Simulation summary

According to r²SCAN with HSE06 band edges, Cu on Zr's site in Cu4Zr7S16 in R3m (site 9b at 0.17 0.83 0.89, in the growth that favours it most) (remark: further charges may be stable) has an energy of defect formation with the Fermi level at the gap centre of 1.57 eV.
According to HSE06 + SOC, the junction between Zn<sub>0.5625</sub>Cd<sub>0.4375</sub>Se and Zn<sub>0.8125</sub>Mg<sub>0.1875</sub>Se, strained to Zn<sub>0.75</sub>Cd<sub>0.25</sub>Se (001) has a conduction band offset ΔE<sub>c</sub> (positive if lower in Zn<sub>0.5625</sub>Cd<sub>0.4375</sub>Se) of 0.444 eV, a valence band offset ΔE<sub>v</sub> (positive if lower in Zn<sub>0.8125</sub>Mg<sub>0.1875</sub>Se) of 0.186 eV, a computed band gap of Zn<sub>0.5625</sub>Cd<sub>0.4375</sub>Se of 1.79 eV and a computed band gap of Zn<sub>0.8125</sub>Mg<sub>0.1875</sub>Se of 2.42 eV.
At the r2SCAN level, hexagonal IrYB in P-6m2 shows an yttrium 4d density of states at the Fermi energy per eV per yttrium atom of 0.91, an iridium 5d density of states at the Fermi energy per eV per iridium atom of 0.61 and a boron 2p density of states at the Fermi energy per eV per boron atom of 0.43.
At the r²SCAN+rVV10 level, monoclinic OsY<sub>4</sub>Br<sub>4</sub> in C2/c shows a C<sub>46</sub> of -1.4 GPa.
According to r2SCAN, tetragonal ZnAuLaSr in P4mm has a computed band gap including spin-orbit coupling of 0.00 eV.
At the r2SCAN level, tetragonal RuV<sub>2</sub> in I4/mmm shows a Ru quadrupolar coupling magnitude of 21.4 MHz and a highest Ru NQR frequency of 6.41 MHz.
According to r2SCAN, tetragonal Ir<sub>2</sub>LaSi<sub>2</sub> in I4/mmm (remark: metallic, and in good metals electrons carry most of the heat) has a B/G ratio of 1.44, a compressional wave velocity of 5.25 km s⁻¹, a shear sound velocity of 3.15 km s⁻¹, a v<sub>m</sub> of 3.49 km s⁻¹, a Debye temperature of 399 K and a κ<sub>min</sub> of 0.95 W/mK.
At the r2SCAN level, V14MoIr in P4/mmm shows a C<sub>11</sub> of 313 GPa, a C<sub>12</sub> of 143 GPa, a C<sub>13</sub> of 148 GPa and a C<sub>33</sub> of 304 GPa.
At the r2SCAN level, tetragonal Ni<sub>2</sub>YSi<sub>2</sub> in P4/nmm shows a ratio of absorption cross-section to particle volume for a small sphere suspended in water at wavelengths of 400 to 700 nm of 20 μm²/μm³ and a ratio of absorption cross-section to particle volume for a small sphere suspended in water at wavelengths of 700 to 1350 nm of 7.5 μm²/μm³.
At the r2SCAN level, orthorhombic InS<sub>2</sub>H in Pmn2<sub>1</sub> shows an energy above the hull (EAH) of 18 meV/atom, a cohesive energy of 3.19 eV atom⁻¹ and a theoretical density of 4.05 g/cm^3.
At the GW (G₀W₀@r²SCAN) level, triclinic Pb<sub>4</sub>Sr<sub>2</sub>O<sub>4</sub>BrCl<sub>3</sub> in P1 (-2% biaxial strain in the (001) plane) shows a computed E<sub>g</sub> (direct) of 3.459 eV.
According to HSE06, orthorhombic BiMg<sub>3</sub>Sb<sub>5</sub> in I2<sub>1</sub>2<sub>1</sub>2<sub>1</sub> has a computed energy band gap of 1.22 eV.